GeSi3C4 (Pmm2)
functional: r²SCAN+rVV10
volume of the unit cell (8 atoms): 90.78 Å³